First-principles data

crystal & space group & system & method & N binding energy (one added atom) [eV] & ΔV on adding one N atom [Å³] & change in total magnetization of the cell upon insertion of one N atom [μB] \\
\hline
cobalt aluminum silicide (Co₂AlSi₂) & P3̄m1 & Nᵢ center & DFT-LDA & -0.49 & 7.8 & 0.00 \\